DFT results

MACE-MPA-0 (machine-learned potential) run on Si6GeC5 (P31m, No. 157), [1-100]–[0001] shear strain: +1.5% finished: frequency of the lowest Γ-point optical mode (negative values denote imaginary frequencies) = 163.0 cm⁻¹
r²SCAN run on Y5Ru19P12 (P-62m, No. 189) finished: Fermi-level DOS projected onto Y 4d orbitals (per eV per Y atom) = 0.36, Fermi-level DOS projected onto Ru 4d orbitals (per eV per Ru atom) = 0.56, Fermi-level DOS projected onto P 3p orbitals (per eV per P atom) = 0.12